DFT results

Crystal & Functional & Remark & Result \\
\hline
Si₀.₈₆Ca₀.₁₄O₁.₂₄N₀.₄₁₃ glass & r2SCAN+rVV10 & a learned potential made the glass & average Born effective charge of Ca 2.32 e; average Born effective charge of N -2.06 e; average Born effective charge of O -1.75 e; average Born effective charge of Si 3.14 e \\
amorphous Si84Mg10P6 oxide & r2SCAN+rVV10 & a learned potential made the glass & average Born effective charge of Mg 1.99 e; average Born effective charge of O -1.60 e; average Born effective charge of P 3.37 e; average Born effective charge of Si 3.18 e \\
50.8Ta₂O₅–38.7SiO₂–10.5La₂O₃ glass (mol%) & r2SCAN+rVV10 & a learned potential made the glass & average Born effective charge of La 4.40 e; average Born effective charge of O -2.29 e; average Born effective charge of Si 3.69 e; average Born effective charge of Ta 5.89 e \\
37Nb₂O₅–63HfO₂ glass (mol%) & r2SCAN+rVV10 & a learned potential made the glass & average Born effective charge of Hf 5.24 e; average Born effective charge of Nb 5.86 e; average Born effective charge of O -2.45 e \\
58.7In₂O₃–33.3HfO₂–7.9SnO₂ glass (mol%) & r2SCAN+rVV10 & a learned potential made the glass & average Born effective charge of Hf 4.85 e; average Born effective charge of In 3.30 e; average Born effective charge of O -2.24 e; average Born effective charge of Sn 4.00 e \\
amorphous Ge32Sb27Se41 & r2SCAN+rVV10 & a learned potential made the glass & average Born effective charge of Ge 1.85 e; average Born effective charge of Sb 1.12 e; average Born effective charge of Se -2.16 e \\
35.4In₂O₃–18.5Ga₂O₃–30.8ZnO–15.4SnO₂ glass (mol%) & r2SCAN+rVV10 & a learned potential made the glass & average Born effective charge of Ga 2.94 e; average Born effective charge of In 3.24 e; average Born effective charge of O -2.08 e; average Born effective charge of Sn 3.95 e; average Born effective charge of Zn 2.14 e \\
32.8B₂O₃–50.7SiO₂–16.4Na₂O glass (mol%) & r2SCAN+rVV10 & a learned potential made the glass & average Born effective charge of B 2.11 e; average Born effective charge of Na 1.07 e; average Born effective charge of O -1.55 e; average Born effective charge of Si 3.12 e \\
amorphous Al39Si31Hf21Zr9 oxynitride with 50% N & r2SCAN+rVV10 & a learned potential made the glass & average Born effective charge of Al 2.81 e; average Born effective charge of Hf 4.57 e; average Born effective charge of N -2.62 e; average Born effective charge of O -2.23 e; average Born effective charge of Si 3.28 e; average Born effective charge of Zr 4.67 e \\
Hf₀.₅₇Al₀.₄₃O₁.₃₄₃N₀.₂₉₅ glass & r2SCAN+rVV10 & a learned potential made the glass & average Born effective charge of Al 2.94 e; average Born effective charge of Hf 4.70 e; average Born effective charge of N -2.81 e; average Born effective charge of O -2.32 e \\
amorphous As45Se35S20 & r2SCAN+rVV10 & a learned potential made the glass & average Born effective charge of As 1.52 e; average Born effective charge of S -1.42 e; average Born effective charge of Se -1.12 e \\
68.4SiO₂–24.3Y₂O₃–7.2Al₂O₃ glass (mol%) & r2SCAN+rVV10 & a learned potential made the glass & average Born effective charge of Al 2.74 e; average Born effective charge of O -1.88 e; average Born effective charge of Si 3.19 e; average Born effective charge of Y 3.65 e \\
As₂₉In₁₇Se₅₄ glass & r2SCAN+rVV10 & a learned potential made the glass & average Born effective charge of As 1.30 e; average Born effective charge of In 3.20 e; average Born effective charge of Se -1.68 e \\
C₅₀H₅₀ glass (ρ = 2.273 g/cm³) & r2SCAN+rVV10 & a learned potential made the glass; the glass is under strong stress & average Born effective charge of C -0.03 e; average Born effective charge of H 0.03 e \\
Ge₄₀Ga₁₁Se₄₉ glass & r2SCAN+rVV10 & a learned potential made the glass & average Born effective charge of Ga 2.60 e; average Born effective charge of Ge 1.76 e; average Born effective charge of Se -2.06 e \\
Ge₃₂S₄₈Te₂₀ glass & r2SCAN+rVV10 & a learned potential made the glass & average Born effective charge of Ge 2.54 e; average Born effective charge of S -1.58 e; average Born effective charge of Te -0.29 e \\